First-principles data

| crystal | symmetry | functional | conventional cell volume [Å³] | number of atoms in the cell |
|---|---|---|---|---|
| CdBeSSe | P3m1 | MACE-MPA-0+D3(BJ) (machine-learned potential) | 83.92 | 4 |